Simulation summary

CdAu₂F₈ in No. 124 by r²SCAN → vibrational entropy (50 K) 42 J/(mol K), vibrational entropy (100 K) 109 J/(mol K), vibrational entropy (200 K) 224 J/(mol K), vibrational entropy (298 K) 310 J/(mol K), vibrational entropy (600 K) 484 J/(mol K), vibrational entropy (1000 K) 619 J/(mol K)
ScCrTe₄ in No. 74 by r2SCAN+rVV10 → energy above hull 124 meV/atom, cohesive energy 3.66 eV/atom, states at Fermi level 0.36 per eV per atom, unenhanced Sommerfeld coefficient 5.10 mJ/(mol K²), density 5.92 g/cm³, formation energy with spin-orbit coupling -0.672 eV/atom